1. zirconium selenide Zr<sub>2</sub>Se (space group P6<sub>3</sub>/mmc), +1.5% biaxial strain in the (11-20) plane: DFT (LDA) (remark: without LO-TO splitting) maximum zone-center phonon frequency (no LO-TO splitting) 240 cm-1
2. xenon (space group P6<sub>3</sub>/mmc): vdW-DF3-opt1 (remark: without LO-TO splitting) maximum zone-center phonon frequency (no LO-TO splitting) 50 cm-1
3. zirconium titanium tantalum germanide ZrTi<sub>2</sub>TaGe<sub>2</sub> (space group P4mm): DFT-PBEsol (remark: without LO-TO splitting) maximum zone-center phonon frequency (no LO-TO splitting) 356 cm-1
4. intermetallic Cu<sub>3</sub>Ir<sub>4</sub>Sn<sub>2</sub> (space group P-3m1), on the lattice of Cu3Ir4Ge2: DFT-PBEsol (remark: without LO-TO splitting) maximum zone-center phonon frequency (no LO-TO splitting) 266 cm-1
5. ordered MgSe<sub>0.5</sub>Te<sub>0.5</sub> (space group I-42d), +1.2% biaxial strain in the (001) plane: DFT-PBEsol (remark: without LO-TO splitting) maximum zone-center phonon frequency (no LO-TO splitting) 294 cm-1
6. SrBr<sub>2</sub>·H<sub>2</sub>O (space group Pnma): DFT (r2SCAN) (remark: without LO-TO splitting) maximum zone-center phonon frequency (no LO-TO splitting) 3689 cm-1
7. NiIrGeSi (space group Pmn2<sub>1</sub>): PET-OMat-S (machine-learned potential) (remark: without LO-TO splitting) maximum zone-center phonon frequency (no LO-TO splitting) 428 cm-1
8. titanium lead germanide Ti<sub>8</sub>PbGe<sub>3</sub> (space group Imm2), at 2.5 GPa: DFT-PBEsol (remark: without LO-TO splitting) maximum zone-center phonon frequency (no LO-TO splitting) 322 cm-1
9. intermetallic WCuAl (space group Fmmm): SevenNet-0 (machine-learned potential) (remark: doubtful: it relaxed to a cell whose proportions differ from the given one's by over 8%; without LO-TO splitting) maximum zone-center phonon frequency (no LO-TO splitting) 374 cm-1
10. Janus SnSeS: r²SCAN+rVV10 (remark: without LO-TO splitting) maximum zone-center phonon frequency (no LO-TO splitting) 318 cm-1
11. ZnWF6 (space group P312): DFT (r2SCAN) (remark: doubtful: a missing or small moment may come from starting with too little spin, or none; without LO-TO splitting) maximum zone-center phonon frequency (no LO-TO splitting) 624 cm-1
12. lanthanum tetraphosphate (space group C2/c): DFT (r2SCAN) (remark: without LO-TO splitting) maximum zone-center phonon frequency (no LO-TO splitting) 1281 cm-1
13. molybdenum monocarbide (space group Cmcm), on the lattice of MoB: DFT (r2SCAN) (remark: without LO-TO splitting) maximum zone-center phonon frequency (no LO-TO splitting) 640 cm-1
14. niobium ruthenium silicide NbRu<sub>5</sub>Si<sub>4</sub> (space group P4/mmm): DFT-PBEsol (remark: without LO-TO splitting) maximum zone-center phonon frequency (no LO-TO splitting) 461 cm-1
15. chromium cobalt telluride CrCo<sub>3</sub>Te<sub>4</sub> (space group P-43m): MACE-MPA-0 (machine-learned potential) (remark: without LO-TO splitting) maximum zone-center phonon frequency (no LO-TO splitting) 242 cm-1
16. Sr2CoCuP2 (space group P-6m2): DFT-PBEsol (remark: without LO-TO splitting) maximum zone-center phonon frequency (no LO-TO splitting) 323 cm-1